Computed values

Q: What does r²SCAN give for In3Ga2AlP4Sb2 (Cm)?
A: The volume of the unit cell is 620.5 Å³ and the number of formula units Z is 2.

Task: estimate the GGA-PBEsol result for VAu2 (Immm, orthorhombic).
Answer: volume of the conventional unit cell 95.21 Å³, number of atoms in the cell 6 and volume per atom 15.87 Å³

Task: estimate the GGA-PBEsol result for Zr6Zn2AlIn3 (I4mm, tetragonal).
Answer: unit cell volume 472.2 Å³ and number of formula units Z 2

Task: estimate the MACE-MPA-0 (machine-learned potential) result for Ni2AgPb (I4/mmm, tetragonal).
Answer: conventional cell volume (Z = 2) 125.4 Å³